Simulation summary

When Cd3MgSe3Te (space group No. 156) is calculated with PET-OMAD-S (machine-learned potential), the unit-cell volume is 234.1 Å³ and the number of atoms in the cell is 8. We ran DFT-r2SCAN on La2RuAgZn (space group No. 11) and found that its cell volume is 242.9 Å³ and its number of formula units Z is 2.